Y4MnOSe6 in P63mc, at a temperature of 300 K by r2SCAN meta-GGA → frequency ω at which the normalized cumulative κ_L reaches 50% 43 cm^-1, frequency ω at which the normalized cumulative κ_L reaches 90% 161 cm^-1
BaB4O6F2 in P21/c by r2SCAN meta-GGA → bulk/shear modulus ratio 1.58, longitudinal speed of sound 5.05 km s⁻¹, transverse wave speed c_T 2.96 km s⁻¹, average sound velocity 3.28 km s⁻¹, Debye temp. 436 K, minimum lattice thermal conductivity 1.2 W/mK
ZrPdSn in P63mc by HSE06 hybrid DFT → theoretical VBM–CBM gap 0.00 eV
RbSnSb in R3m by r2SCAN meta-GGA → theoretical direct band gap 0.566 eV
Cs2O2 in Immm, Cl on O's site by HSE06 hybrid DFT → transition level ε(0/−1) measured from the VBM 1.38 eV, transition level ε(0/−1) measured down from the CBM 1.84 eV
Ti2TaRu in Ama2 by DFT-LDA (remark: doubtful: it includes the strain energy of another functional's geometry) → heat of formation -0.26 eV atom⁻¹
stannite Cu2HgGeTe4 in I-42m by DFT (PBEsol) → compression modulus 54 GPa
Hf2ZrC3 in I4/mmm by r2SCAN meta-GGA → atomic volume 12.7 Å³ per atom
InAs/In0.25Ga0.75Sb on GaSb(001) by HSE06 + spin-orbit coupling → conduction band lineup (In0.25Ga0.75Sb measured from InAs) 0.789 eV, valence band lineup (InAs measured from In0.25Ga0.75Sb) -0.652 eV, theoretical band gap of InAs 0.263 eV, theoretical band gap of In0.25Ga0.75Sb 0.400 eV
Sc4RuPd2Sn in R-3m by r2SCAN meta-GGA → density of states at the Fermi level 0.28 per eV per atom
α-quartz silicon dioxide, nearest-neighbor Cu_i–S_O pair by r2SCAN meta-GGA → metastable transition level ε(+1/0) measured from the VBM 5.32 eV
NaTiSn(PO4)3 in R3c by r2SCAN meta-GGA → per-atom electron population of the occupied P(3p) states 1.0, normalized first moment of the occupied P 3p projected density of states about the VBM -5.26 eV, per-atom electron population of the occupied O(2p) states 5.0, normalized first moment of the occupied O 2p projected density of states about the VBM -2.95 eV
MgCu2GeTe4 in I-42m, at 4 gigapascals by HISS → theoretical VBM–CBM gap 1.36 eV
Y2Ti3MnAl4C2 in Fmmm by rMS-RPBEl (remark: not the ground state) → density of states within about 0.4 eV of the Fermi energy 0.545 states/eV per atom, spin polarisation in the vicinity of the Fermi level 18.14 %, largest local spin magnetic moment μ_spin 2.615 μ_B
CaZn(CO3)2 in R-3 by r²SCAN+rVV10 → heat of formation -2.05 eV atom⁻¹
ZnInSbTe in R-3m, (0001) facet by r²SCAN+rVV10 → γ_surf 0.22 J/m2
ScFeRuP2 in I-4m2 by r2SCAN meta-GGA → CIE L* 70, a* value 2, colour coordinate b* -2, chroma C* 3
CaSnO3/K0.5Ag0.5TaO3 on CaSnO3(001) by a dielectric-dependent hybrid + spin-orbit coupling (remark: this method failed a lab check: barrier for electrons) → conduction band lineup (K0.5Ag0.5TaO3 measured from CaSnO3) -0.515 eV
C7H6AuCl3N2 in Cc by HSE06 hybrid DFT → theoretical VBM–CBM gap 2.61 eV
Nd2V2O4(SeO3)4·H2O in C2/c by HSE06 hybrid DFT (remark: 4f levels left out) → theoretical direct gap E_g^dir 3.40 eV
orthorhombic potassium metaaluminate by r2SCAN meta-GGA → average Bader volume of K 18.3 Å3, average Bader volume of Al 3.5 Å3, average Bader volume of O 17.6 Å3
YbBiBr6 in R3 by r²SCAN+rVV10 → average QTAIM charge of Yb 1.93 e, average QTAIM charge of Bi 1.52 e, average QTAIM charge of Br -0.57 e
Hf2NbSe2Te4 in P3m1, under biaxial strain of +4.5% in the (0001) plane by r²SCAN+D3(BJ) → out-of-plane strain normal to (0001) -2.384 %
BaTi2O5 in Pnma, electrons by r²SCAN + spin-orbit coupling → Seebeck coefficient at 900 K and a carrier concentration of 1e+18 cm⁻³ -748 uV/K, Seebeck coefficient at 900 K and a carrier concentration of 1e+19 cm⁻³ -550 uV/K, Seebeck coefficient at 900 K and a carrier concentration of 1e+20 cm⁻³ -352 uV/K, Seebeck coefficient at 900 K and a carrier concentration of 1e+21 cm⁻³ -164 uV/K